PbYCuTe₂Se in No. 63 by r²SCAN => cell volume 653.8 Å³, number of atoms in the cell 24, volume per atom 27.24 Å³
Ni₂CuAl intermetallic in No. 47 by r²SCAN => unit cell volume 45.05 Å³, number of atoms in the cell 4, volume per atom 11.26 Å³
In₂GaAs₃ (indium gallium arsenide) in No. 156 by MACE-MPA-0 (machine-learned potential) => unit cell volume (12 atoms) 334.0 Å³
NaTbO2 in R-3m by GGA-PBEsol => cell volume (hexagonal axes, 12 atoms) 166.5 Å³